First-principles data

Crystal & Space group & Theory & Result \\
\hline
Mg(BH₄)₂ & F222, #22 & r²SCAN & Vzz at the B nucleus 0.26 ×10²¹ V/m²; ηQ(B) 0.47; absolute value of eQV_zz/h at the boron nucleus 0.251 MHz; highest-frequency B NQR line 0.130 MHz \\
Ca₃Pd₄In₄ & Immm, #71 & r²SCAN & Vzz at the In nucleus -7.60 ×10²¹ V/m²; ηQ(In) 0.23; absolute value of eQV_zz/h at the indium nucleus 142 MHz; highest-frequency In NQR line 23.5 MHz \\
Mg₂RhCu₂ & R3̄m, #166 & r²SCAN & Vzz at the Mg nucleus 1.08 ×10²¹ V/m²; ηQ(Mg) 0.00; absolute value of eQV_zz/h at the magnesium nucleus 5.18 MHz; highest-frequency Mg NQR line 1.55 MHz; Vzz at the Rh nucleus -9.83 ×10²¹ V/m²; ηQ(Rh) 0.00 \\
AgSO3F & C2/m & r²SCAN+rVV10 & Vzz at the Ag nucleus -5.54 ×10²¹ V/m²; ηQ(Ag) 0.74; Vzz at the S nucleus 9.28 ×10²¹ V/m²; ηQ(S) 0.03; absolute value of eQV_zz/h at the sulfur nucleus 15.6 MHz; highest-frequency S NQR line 7.79 MHz \\
KNaNpCl₆ & P3̄1c, #163 & r²SCAN+U & Vzz at the K nucleus -0.144 ×10²¹ V/m²; ηQ(K) 0.00; absolute value of eQV_zz/h at the potassium nucleus 0.211 MHz; highest-frequency K NQR line 0.105 MHz; Vzz at the Na nucleus 0.133 ×10²¹ V/m²; ηQ(Na) 0.00 \\
Ni₄PdAlAs & P4/mmm, #123 & r²SCAN & Vzz at the Ni nucleus 0.86 ×10²¹ V/m²; ηQ(Ni) 0.73; absolute value of eQV_zz/h at the nickel nucleus 3.37 MHz; highest-frequency Ni NQR line 1.82 MHz; Vzz at the Al nucleus -0.12 ×10²¹ V/m²; ηQ(Al) 0.00 \\
Sc₆Mg₂CN & Fm3̄m, #225 & r²SCAN & Vzz at the N nucleus 0.00 ×10²¹ V/m² \\
TlGdZnSe₃ & Cmcm, #63 & r²SCAN+rVV10 & Vzz at the Tl nucleus 2.79 ×10²¹ V/m²; ηQ(Tl) 0.94; Vzz at the Gd nucleus 5.73 ×10²¹ V/m²; ηQ(Gd) 0.15; absolute value of eQV_zz/h at the gadolinium nucleus 176 MHz; highest-frequency Gd NQR line 88.3 MHz \\
Ba₃GaSb₃ & Pnma, #62 & r²SCAN+rVV10 & Vzz at the Ga nucleus -3.02 ×10²¹ V/m²; ηQ(Ga) 0.65; absolute value of eQV_zz/h at the gallium nucleus 12.5 MHz; highest-frequency Ga NQR line 6.67 MHz \\
SnS₂ & Fd3̄m, #227 & r²SCAN & Vzz at the Sn nucleus -1.36 ×10²¹ V/m²; ηQ(Sn) 0.00; Vzz at the S nucleus -6.07 ×10²¹ V/m²; ηQ(S) 0.00; absolute value of eQV_zz/h at the sulfur nucleus 10.2 MHz; highest-frequency S NQR line 5.09 MHz \\
NbRh & P4/mmm, #123 & r²SCAN & Vzz at the Nb nucleus -1.43 ×10²¹ V/m²; ηQ(Nb) 0.00; absolute value of eQV_zz/h at the niobium nucleus 11.0 MHz; highest-frequency Nb NQR line 1.84 MHz; Vzz at the Rh nucleus 3.70 ×10²¹ V/m²; ηQ(Rh) 0.00 \\
LaMg₂Au₂Sn₂ & R3̄m, #166 & r²SCAN & Vzz at the La nucleus 4.11 ×10²¹ V/m²; ηQ(La) 0.00; absolute value of eQV_zz/h at the lanthanum nucleus 20.5 MHz; highest-frequency La NQR line 4.39 MHz; Vzz at the Mg nucleus 1.10 ×10²¹ V/m²; ηQ(Mg) 0.00 \\
LaMg₅Pt₂ & Immm, #71 & r²SCAN & Vzz at the La nucleus 16.1 ×10²¹ V/m²; ηQ(La) 0.10; absolute value of eQV_zz/h at the lanthanum nucleus 80.1 MHz; highest-frequency La NQR line 17.1 MHz \\
Rb₃H₂(BH₄) & Cmc2₁, #36 & r²SCAN & Vzz at the B nucleus -0.075 ×10²¹ V/m²; ηQ(B) 0.33; absolute value of eQV_zz/h at the boron nucleus 0.074 MHz; highest-frequency B NQR line 0.038 MHz \\
C₂₂H₄₀N₆NiO₂ & P1̄, #2 & r²SCAN+rVV10 & Vzz at the Ni nucleus 4.43 ×10²¹ V/m²; ηQ(Ni) 0.23; absolute value of eQV_zz/h at the nickel nucleus 17.4 MHz; highest-frequency Ni NQR line 8.76 MHz; Vzz at the O nucleus 10.7 ×10²¹ V/m²; ηQ(O) 0.05 \\
Sc₇SnS₅ & Cmcm, #63 & r²SCAN & Vzz at the Sn nucleus 6.83 ×10²¹ V/m²; ηQ(Sn) 0.49 \\